First-principles data

Cs2U2SnTe6 [C2/m] by r2SCAN+rVV10 → energy of formation -1.00 eV/atom
La4InGe [P21/m] by r²SCAN → energy of formation -0.59 eV/atom
Zr4S6SeTe [P3m1] by SCAN+rVV10 → energy of formation -1.69 eV/atom
Mg3Zn9Al2 [Immm] by r²SCAN → energy of formation -0.04 eV/atom